| Crystal | Symmetry | Case | Functional | Remark | Effective mass of electrons [m_e] |
|---|---|---|---|---|---|
| TaLaCaSrO₆ | No. 8 | - | DFT-r2SCAN | - | 0.89 |
| Zn₂Cu₄SiGeS₈ | No. 38 | - | DFT-PBEsol | - | 0.18 |
| LiFeVP₂O₈F₂ | No. 1 | - | r²SCAN+U | - | 4.00 |
| V₃NaO₆ | No. 2 | - | r²SCAN+U | - | 16.00 |
| BiRb₃Se₃ | No. 198 | - | r²SCAN+rVV10 | - | 2.80 |
| C₃₈H₄₀Cl₆N₆O₂S₂ | No. 2 | under 0.5 GPa pressure | mBEEF | doubtful | 1.12 |
| As₂S₂Se | No. 160 | - | v2-sregTM | - | 0.21 |
| ZnSc2Se4 | Fd-3m | - | DFT-r2SCAN | - | 0.26 |
| YFrSe₂ | No. 166 | - | r²SCAN+rVV10 | - | 0.46 |
| MnBiRbI₆ | No. 149 | - | r²SCAN+U+rVV10 | - | 1.10 |
| C₂H₉N₄O₄P | No. 9 | - | HSE06+D3 | doubtful | 3.01 |
| glaserite-type Ru₂NaRb₃O₈ | - | - | DFT-r2SCAN | - | 9.30 |
| Zr₂Y₂O₇ pyrochlore | - | - | DFT-r2SCAN | - | 0.82 |
| SmAsTe | Pnma | - | r²SCAN+rVV10 | - | 0.20 |
| Te2I | Pnma | - | r²SCAN+rVV10 | - | 0.27 |
| ZrSi₂O₆ | No. 12 | - | OFR2 | doubtful | 2.00 |
| Mg₂Tl₃Cl₇ | No. 65 | - | r²SCAN+rVV10 | - | 0.68 |
| NpAg₂Br₅ | No. 1 | - | r²SCAN+rVV10 | - | 15.00 |
| PtBaF₆ | No. 166 | - | DFT-r2SCAN | - | 2.60 |
| PmNaCs₂Cl₆ | No. 225 | - | r²SCAN+rVV10 | - | 1.70 |
| C₁₅H₁₆INO₃ | No. 4 | - | r²SCAN+rVV10 | - | 8.50 |
| SnCd₄SiO₈ | No. 10 | under 3 GPa pressure | LAK | - | 0.21 |
| lanarkite-type MoPb₂O₅ | - | - | DFT-r2SCAN | - | 1.10 |
| C₆H₁₁N₂O₄P | No. 20 | - | r²SCAN+rVV10 | - | 5.70 |